DFT results

Rh₂LaSi₂ in I4/mmm | r²SCAN | volume of the conventional unit cell: 176.2 Å³ | number of atoms in the cell: 10
ScIn2BN4 in P3m1 | PET-MAD-S 1.6 (machine-learned potential) | cell volume (8 atoms): 104.6 Å³ | volume per atom: 13.07 Å³